Calculations on BaCaF4 (I41/amd, no. 141) (same cell size and shape as SrCaF4) with hybrid DFT (HSE06) yield an avg. NN distance r_NN of 2.383 Å and a mean distance d_avg of the 8 nearest atoms from the Ba site of 2.543 Å. With DFT (PBEsol), we obtain for BaLaRu2Ge2 (P4mm, no. 99) a DOS within ~0.2 eV of E_F of 0.716 states/eV per atom, a shear modulus (VRH average) of 28.58 GPa, an isotropic Young's modulus in the Voigt–Reuss–Hill (VRH) scheme of 70.95 GPa, an elastic tensor component C11 of 143.4 GPa, an elastic tensor component C12 of 55.35 GPa and an elastic tensor component C13 of 23.08 GPa.